Computed values

RbNaHg4 [P6/mmm, No. 191] was studied in r2SCAN, where its unit cell volume equals 183.7 Å³ and its number of formula units Z equals 1.